First-principles data

With r2SCAN+rVV10, we obtain for cotunnite-type SrCl2 (gap: HSE06, wavelength: 589, thickness: 500) a computed Kane energy EP of the lowest direct interband transition of 0.00 eV.

Calculations on MoWN (space group I-4m2, tetragonal) with DFT (PBE) (remark: doubtful: it includes the strain energy of another functional's geometry) yield an E_form of -0.18 eV atom⁻¹.

Calculations on TiAlC2 (space group R-3m, rhombohedral) with DFT (PBEsol) yield a V/N of 9.8 A^3/atom.

Calculations on cubic Laves phase Ru2Pu with DFT (PBE) yield an E_form of -0.10 eV atom⁻¹.

Calculations on Cd2Au2Np (space group C2/m, monoclinic) with DFT (r2SCAN) yield a maximum on-site magnetic moment of 3.82 Bohr magnetons, a μ_0M_s of 0.00 T, an unsigned degree of spin polarisation at EF of 0.0 % and an energy gain of the FM state over the most stable alternative spin configuration of -154.8 meV per magnetic atom.

With a learned potential, Reuss's bound at 300 K, on a structure that the potential relaxed and DFT didn't, we obtain for Sc2CSb (space group P63/mmc, hexagonal) a MLIP-predicted bulk modulus (Reuss average) at 300 K of 104.6 GPa.

With DFT (r2SCAN), we obtain for SnPbF4 (space group P21/m, monoclinic) a net spin moment of 0.00 μ_B/atom.

Calculations on Al4BaS7 (space group P63mc, hexagonal) with DFT (r2SCAN) yield an E_form of -1.50 eV atom⁻¹.

Calculations on AgZrF6 (space group P-1) with DFT (r2SCAN) yield a maximum on-site magnetic moment of 0.63 Bohr magnetons, a μ_0M_s of 0.00 T and an energy gain of the FM state over the most stable alternative spin configuration of -4 meV per magnetic atom.

Calculations on the (110) facet of CrTi2N3 (space group I4/mmm, tetragonal) (8.4 Å thick film) with DFT (LDA) (remark: doubtful: it includes the strain energy of another functional's geometry) yield a surface energy of 1.79 J/m².

Calculations on ThSiO4 (space group I41/amd, tetragonal) (temperature: 1200) with PET-MAD corrected by r2SCAN yield a mean linear thermal expansion coefficient from 300 to 1200 K by molecular dynamics with a DFT-corrected potential of 4.3 ppm/K, a thermal expansion anisotropy (max − min over the cell axes) from 300 K to 1200 K in MD with a DFT-corrected potential of 2.6 ppm/K and a magnitude of the mean linear thermal expansion coefficient from 300 to 1200 K of 4.3 ppm/K.

Calculations on YHoN2 (space group P4/mmm) with DFT (PBEsol) yield a mass density of 8.305 g/cc, a ⟨dNN⟩ of 2.414 Å, a mean separation ⟨d⟩ between holmium and its 6 closest neighbors of 2.415 Å and a mean separation ⟨d⟩ between yttrium and its 6 closest neighbors of 2.415 Å.

With PBE0@PBE, we obtain for the (001) facet of NaCl (8.4 Å thick film) a computed Eg (direct) of 7.117 eV. When bulk NaCl (Fm-3m) is measured, the band gap is 8.97 eV.

Calculations on Mo2K3O7I (space group P63/mmc, hexagonal) with TPSS (remark: doubtful) yield a me* of 4.11 m_e.

With HSEsol, we obtain for LuLi3O3 (space group C2/c, monoclinic) a net spin moment of 0.00 μ_B/atom.

With PET-OMAD-S+D3(BJ) (machine-learned potential), we obtain for a sheet of beta-GaSe (space group P63/mmc) (2 layers) an energy of cleavage of 0.49 J/m².